DFT results

r²SCAN run on NaMgAlF6 (Pc) finished: average volume per atom = 11.4 A^3/atom
r²SCAN run on KMn3CuP3 (Pmmn) finished: maximum on-site magnetic moment = 3.68 μ_B, volume magnetization μ_0M = 0.00 T, absolute spin polarisation at the Fermi level = 0.0 %, E(lowest non-FM order) − E(FM) = -391 meV per magnetic atom